crystal  space group  system  method  remark  result
PrGdV2O8  I-4m2, tetragonal  -  r2SCAN  4f levels left out  distance to the convex hull 6 meV atom⁻¹; ρ 5.11 g cm⁻³; total magnetization excluding the 4f moments of praseodymium 7 μB per formula unit
Nb2VN3  Amm2, orthorhombic  -  AM05  -  density of electronic states g(E) within roughly 0.2 eV on either side of the Fermi level 0.169 states/eV per atom
AgCuZn4  C2/m  -  PBEsol  -  lowest zone-center optical phonon frequency (negative if imaginary) 70.02 cm⁻¹; EPC constant λ 0.308; mean free path l_e of conduction electrons at 300 K 20.16 nm
Ti2Cu3  P4/nmm, tetragonal  -  r2SCAN  -  volume dependence of the magnetic moment, ∂ln m/∂ln V 1.40; bulk modulus of elasticity 150 GPa
ordered Hg0.5Zn0.5As2  P4_1, tetragonal  -  HSE06  -  calculated lowest direct bandgap 1.10 eV
Pd3Bi2As  Cmc21  -  r2SCAN  -  ε″ (interband, 0.5 eV) 85; ε″ (interband, 0.75 eV) 71; ε″ (interband, 1 eV) 53; ε″ (interband, 1.25 eV) 45; ε″ (interband, 1.5 eV) 36; ε″ (interband, 2 eV) 25
Cr4IrRh3  I4/mmm, tetragonal  -  PET-OMat-S (machine-learned potential)  -  Debye temperature Θ_D from the average sound velocity 474.5 K
PbYTaO6  P2_1/c, monoclinic  -  r2SCAN  -  incompressibility 129 GPa
Ti2Ni2RhIrAl2  P-4m2, tetragonal  -  r2SCAN  -  Ti 3d orbital occupancy per atom 2.9; DOS-weighted average of E − E_VBM over occupied Ti 3d states -2.73 eV; Ni 3d orbital occupancy per atom 8.8; DOS-weighted average of E − E_VBM over occupied Ni 3d states -2.57 eV; Rh 4d orbital occupancy per atom 8.4; DOS-weighted average of E − E_VBM over occupied Rh 4d states -3.43 eV
BaMgAg2  R-3m  -  PBEsol  -  lowest zone-center optical phonon frequency (negative if imaginary) 64.92 cm⁻¹
K2AgAs3Se6  P2_1/c, monoclinic  Se_i defect, in the growth environment that most promotes this defect  r2SCAN+rVV10 with HSE06 band edges  further charges may be stable  formation energy with the Fermi level at midgap 1.02 eV
PbLaLiSeTe2  Cmcm, orthorhombic  -  PBEsol  -  calculated electronic band gap 1.21 eV
HfPt2SSe5  P3m1, trigonal  in the unit cell of TiPt2SSe5  rVV10  -  lowest zone-center optical phonon frequency (negative if imaginary) 26.54 cm⁻¹
RaYAgS3  C2/m  -  r2SCAN+rVV10  -  average Bader volume of Ag 21.5 Å3; average Bader volume of Ra 29.2 Å3; average Bader volume of Y 14.6 Å3; average Bader volume of S 28.8 Å3
CaRu2P2  I4/mmm, tetragonal  -  r2SCAN  -  ρ(300 K) 20.0 micro-ohm cm
MnNi2Cu  I-4m2, tetragonal  -  r2SCAN  -  volume-normalized absorption cross section of a small nanosphere in water (400–700 nm) 13 μm²/μm³; volume-normalized absorption cross section of a small nanosphere in water (700–1350 nm) 3.3 μm²/μm³
Ruddlesden–Popper Sr3Ti2O7  I4/mmm  Cl on O's site, site 4e at 0 0 0.31  HSE06  -  (0/+) defect level above the top of the valence band 3.46 eV; (0/+) defect level below the bottom of the conduction band 0.00 eV
cobalt disilicide (111) deposited on copper(111)  -  -  r2SCAN+rVV10  -  work of separation W_sep 3.15 J/m²; minimum interfacial distance 2.20 angstrom; contact potential difference Φ(film) − Φ(substrate) 0.296 eV
VSnSb  Fmmm, orthorhombic  -  r2SCAN+SOC  -  V orbital moment for magnetization along the a axis -0.029 μ_B
NdCu2Si2  I4/mmm  -  r2SCAN  -  L* 75; a* 4; yellowness (b*) 1; chroma C* 4
Na4CeIn3S8  R-3m, rhombohedral  -  r2SCAN  -  ρλ along the worst axis 683 ×10⁻¹⁶ Ω m²; degree of spin polarization of the current 14 %
GeMoCSn  P-4m2, tetragonal  -  r2SCAN  -  formation enthalpy 0.68 eV per atom
Sr3Ge2As4  C2/c, monoclinic  -  r2SCAN+rVV10  -  Ge 4s orbital occupancy per atom 1.3; DOS-weighted average of E − E_VBM over occupied Ge 4s states -8.99 eV; Ge 4p orbital occupancy per atom 2.5; As 4s orbital occupancy per atom 1.7; DOS-weighted average of E − E_VBM over occupied As 4s states -9.90 eV; As 4p orbital occupancy per atom 4.3
Zr3CuAl3Ge2  P-62m, hexagonal  -  r2SCAN  -  formation enthalpy -0.65 eV per atom